Computed values

Formula; Space group; Method; Result
La8AgAuAl2; I4/mmm; r2SCAN meta-GGA; "volume of the unit cell 721.0 Å³; number of formula units Z 2"
NaAuO₂; Cmcm; r2SCAN meta-GGA; "volume of the unit cell 234.7 Å³; number of formula units Z 4; volume per atom 14.67 Å³"
CsCuF3; C2/c; HSE06 hybrid DFT; "volume of the unit cell 387.4 Å³; number of formula units Z 4"
TmEuIr₂Ge₄; Immm; PBE+U; "volume of the unit cell 636.2 Å³; number of formula units Z 4"
Mn₄Fe₂BeAl; Pmm2; r2SCAN+rVV10; "volume of the unit cell 95.76 Å³; number of formula units Z 1"
GaSb₃STe₅; R3m; r2SCAN+rVV10; "volume of the unit cell (hexagonal axes) 891.6 Å³; number of formula units Z 3"
Hf₃VC₄; Pm3̄m; DFT (PBEsol); volume of the unit cell (8 atoms) 91.74 Å³
PdAgGa₂; Amm2; r2SCAN meta-GGA; "volume of the unit cell 391.0 Å³; number of atoms in the cell 24"
FeO; P42/mmc; r2SCANh; volume of the unit cell (Z = 2) 47.56 Å³
Te2P2Se; R-3m; PBEsol+D3; "volume of the unit cell (hexagonal axes) 353.1 Å³; number of atoms in the cell 15"
Ni₂Pd₆CuAu₃Al₆; Cm; r2SCAN meta-GGA; "volume of the unit cell 513.0 Å³; number of formula units Z 2"
NaAgO; I4/mmm; DFT (PBEsol); "volume of the unit cell 406.4 Å³; number of atoms in the cell 24; volume per atom 16.93 Å³"
BaAlGaSiSe₆; P1; DFT (PBEsol); "volume of the unit cell 257.6 Å³; number of atoms in the cell 10"
Cs₂Ba₃Mo₃Re₂O₂₀; I4₁/a; r2SCAN meta-GGA; volume of the unit cell (Z = 4) 2192 Å³
ZrHf2SiO8; Pmmm; r2SCAN meta-GGA; "volume of the unit cell 138.4 Å³; number of formula units Z 1"
LaSnOS₂; P4/nmm; r2SCAN meta-GGA; "volume of the unit cell 215.5 Å³; number of formula units Z 2"
ε-TaN; P6̄2m; MACE-MPA-0 (machine-learned potential); "volume of the unit cell 66.97 Å³; number of formula units Z 3; volume per atom 11.16 Å³"
Cs2CuAuC4; P4/mmm; PET-MAD-S 1.6+D3(BJ) (machine-learned potential); volume of the unit cell (Z = 1) 228.8 Å³
Mg3ZnGa2P2N8; P1; HSE06 hybrid DFT; "volume of the unit cell 173.9 Å³; number of formula units Z 1"
SnSi₇; P4̄3m; DFT-LDA; volume of the unit cell (8 atoms) 167.9 Å³
SrCa₄S₅; C2/m; r2SCAN meta-GGA; volume of the unit cell (20 atoms) 479.8 Å³
LiCu₃Co₆O₁₂; P3̄1m; r2SCAN meta-GGA; volume of the unit cell (Z = 1) 213.4 Å³
NiFeO(PO₄); C2/c; r2SCAN meta-GGA; "volume of the unit cell 346.2 Å³; number of atoms in the cell 32"
FeAl₂O₄; I4₁/amd; r2SCAN+U; volume of the unit cell (Z = 4) 271.0 Å³